First-principles data

| formula | symmetry | functional | result |
|---|---|---|---|
| Ti8CoAu3 intermetallic | #123 | DFT (r2SCAN) | Ti–Co nearest-neighbor distance 2.60 Å; closest Ti–Ti contact distance 2.81 Å; Ti–Au nearest-neighbor distance 2.84 Å |
| ScNiIrZn intermetallic | #47 | DFT (r2SCAN) | absorptive part of the interband relative permittivity at 3 eV 13; absorptive part of the interband relative permittivity at 5 eV 9.2 |
| NbNiRhGa intermetallic | #119 | DFT (r2SCAN) | spontaneous magnetization 0.21 T; DOS spin polarization at EF 11 % |
| zirconium gallium germanide (Zr4GaGe3) | #6 | DFT (r2SCAN) | single-crystal elastic constant C44 129 GPa; single-crystal elastic constant C55 75.3 GPa; single-crystal elastic constant C66 52.0 GPa; single-crystal elastic constant C15 -3.7 GPa; single-crystal elastic constant C25 2.8 GPa; single-crystal elastic constant C35 5.4 GPa |